Simulation summary

compound, space group, method, remark, result
tetragonal Cu5Te4, P4mm, DFT (r2SCAN), -, rms Fermi velocity 5.11 10⁵ m/s; Drude plasma frequency for E ∥ a 4.18 eV; plasma frequency for light polarized along b 4.18 eV; plasma frequency along the c axis 3.16 eV
tetragonal Sn (100) deposited on orthorhombic AlInN2 (100) [wurtzite (11-20)], -, r²SCAN+rVV10, this method failed a lab check: work of separation, work of separation per unit area 1.43 J m⁻²
BaPt3In4, R-3m, DFT (r2SCAN), -, maximum ρλ over the transport axes 46.7 ×10⁻¹⁶ Ω m²
tetragonal TiNbSi2Sb2, P4mm, DFT (r2SCAN), -, Ti-3d N(EF) per eV per Ti atom 0.72; Nb-4d N(EF) per eV per Nb atom 0.58; Si-3p N(EF) per eV per Si atom 0.084; Sb-5s N(EF) per eV per Sb atom 0.009; Sb-5p N(EF) per eV per Sb atom 0.13